We ran r2SCAN on Sr7Ru4O19 (C2/m) (at 300 K) and found that its Λ_median of heat-carrying phonons is 9.7 nm, its v_median of heat-carrying phonons is 2.6 km s⁻¹ and its median phonon lifetime (heat-carrying modes) is 3.2 ps.